Computed values

PET-MAD, harmonic, on a structure that the potential relaxed and DFT didn't gives GaNbWO6 (space group P21) a ratio of the lowest phonon gap's upper edge to its lower (1 if there is no gap) by a learned potential of 1.02, a zero-point energy by a learned potential of 70.5 meV per atom and a vibrational entropy at 298 K by a learned potential of 158.4 J/(mol K).

PET-MAD, harmonic, on a structure that the potential relaxed and DFT didn't gives Zn3WO6 (space group R3) a ratio of the lowest phonon gap's upper edge to its lower (1 if there is no gap) by a learned potential of 1.05, a zero-point energy by a learned potential of 61.7 meV per atom and a vibrational entropy at 298 K by a learned potential of 222 J/(mol K).